{"formula": "USb2O6", "sg": "C2/m", "xc": "hybrid DFT (HSE06)", "theoretical smallest direct band-gap energy Eg,dir [eV]": 2.60}
{"formula": "Cs4BiSbCl12", "sg": "R-3m", "xc": "hybrid DFT (HSE06)", "theoretical smallest direct band-gap energy Eg,dir [eV]": 1.14}
{"formula": "Pb5O4S", "sg": "P4/nmm", "xc": "hybrid DFT (HSE06)", "theoretical smallest direct band-gap energy Eg,dir [eV]": 1.83}
{"formula": "K2MnBH6", "sg": "P-3m1", "xc": "DFT (r2SCAN)", "theoretical smallest direct band-gap energy Eg,dir [eV]": 2.37}
{"formula": "Li3Mn2ZnP3", "sg": "Imm2", "xc": "r²SCAN+rVV10", "theoretical smallest direct band-gap energy Eg,dir [eV]": 1.19}
{"formula": "Rb3LiFeMoO8", "sg": "P3m1", "xc": "r²SCAN+U", "theoretical smallest direct band-gap energy Eg,dir [eV]": 2.19}
{"formula": "NaNiIO6", "sg": "P312", "xc": "hybrid DFT (HSE06)", "theoretical smallest direct band-gap energy Eg,dir [eV]": 3.36}
{"formula": "YCl3", "sg": "P63/m", "xc": "hybrid DFT (HSE06)", "theoretical smallest direct band-gap energy Eg,dir [eV]": 5.37}
{"formula": "BaSrNF", "sg": "R3m", "xc": "hybrid DFT (HSE06)", "theoretical smallest direct band-gap energy Eg,dir [eV]": 2.55}
{"formula": "CsTlAg2Se2", "sg": "P4mm", "xc": "hybrid DFT (HSE06)", "theoretical smallest direct band-gap energy Eg,dir [eV]": 1.82}
{"formula": "ZnCoMnTe3", "sg": "Imm2", "xc": "DFT (r2SCAN)", "theoretical smallest direct band-gap energy Eg,dir [eV]": 1.11}
{"formula": "LuZnScTe4", "sg": "C2/m", "xc": "hybrid DFT (HSE06)", "theoretical smallest direct band-gap energy Eg,dir [eV]": 1.00}
{"formula": "YCoH6", "sg": "R-3m", "xc": "DFT (r2SCAN)", "theoretical smallest direct band-gap energy Eg,dir [eV]": 2.34}
{"formula": "CaMg2Sb2", "sg": "P-3m1", "xc": "hybrid DFT (HSE06)", "theoretical smallest direct band-gap energy Eg,dir [eV]": 2.10}
{"formula": "KCoAsO4", "sg": "R-3", "xc": "r²SCAN+U", "theoretical smallest direct band-gap energy Eg,dir [eV]": 3.01}
{"formula": "Cs3Sb2I6Br3", "sg": "R3m", "xc": "hybrid DFT (HSE06)", "theoretical smallest direct band-gap energy Eg,dir [eV]": 2.89}
{"formula": "RbNbBr3Cl3", "sg": "R3", "xc": "hybrid DFT (HSE06)", "theoretical smallest direct band-gap energy Eg,dir [eV]": 2.63}
{"formula": "FePtP6", "sg": "C2/m", "xc": "hybrid DFT (HSE06)", "theoretical smallest direct band-gap energy Eg,dir [eV]": 0.58}
{"formula": "NaAlTe2", "sg": "P3121", "xc": "HSEsol", "theoretical smallest direct band-gap energy Eg,dir [eV]": 2.94, "mass density [g/cm^3]": 3.94}
{"formula": "ordered Ba0.5Sr0.5O", "sg": "P-6m2", "xc": "hybrid DFT (HSE06)", "theoretical smallest direct band-gap energy Eg,dir [eV]": 4.29}
{"formula": "ordered Cs0.5Li0.5F", "sg": "C2/c", "xc": "DFT (r2SCAN)", "theoretical smallest direct band-gap energy Eg,dir [eV]": 7.38}
{"formula": "orthorhombic lead zirconium oxide", "xc": "hybrid DFT (HSE06)", "theoretical smallest direct band-gap energy Eg,dir [eV]": 3.85}
{"formula": "RbInTe2", "sg": "I4/mcm", "xc": "hybrid DFT (HSE06)", "theoretical smallest direct band-gap energy Eg,dir [eV]": 2.17}
{"formula": "CdI2-type nickel(IV) oxide", "xc": "hybrid DFT (HSE06)", "theoretical smallest direct band-gap energy Eg,dir [eV]": 2.75}